Computed values

- pyrochlore lutetium pyrogermanate, Cu interstitial: the study of a defect (r²SCAN, against HSE06's band edges, with one trapped carrier's self-interaction removed) formation energy of the defect with the Fermi level at mid-gap, under growth conditions that favour it 3.71 eV, Cu_i formation energy (EF at midgap, elemental Cu reference) 3.71 eV
- Ga5Al6SbAs10 (Imm2, orthorhombic), H interstitial: the study of a defect (r²SCAN, against HSE06's band edges) formation energy of the defect with the Fermi level at mid-gap, under growth conditions that favour it 1.55 eV
- Ag2HgGeTe2Se2 (C2, monoclinic), H interstitial: the study of a defect (r²SCAN+rVV10, against HSE06's band edges) formation energy of the defect with the Fermi level at mid-gap, under growth conditions that favour it 1.20 eV
- CdAl2SnN4 (Pc, monoclinic), Zr-on-Al substitution: the study of a defect (r²SCAN+rVV10, against HSE06's band edges) formation energy of the defect with the Fermi level at mid-gap, under growth conditions that favour it 0.14 eV
- Mg3CdS4 (P-43m, cubic), Pt-on-Mg substitution: the study of a defect (r²SCAN, against HSE06's band edges) formation energy of the defect with the Fermi level at mid-gap, under growth conditions that favour it 2.48 eV
- W2O3(PO4)2 (P2_1/m, monoclinic), Si-on-P substitution: the study of a defect (r²SCAN, against HSE06's band edges, with one trapped carrier's self-interaction removed) formation energy of the defect with the Fermi level at mid-gap, under growth conditions that favour it 1.61 eV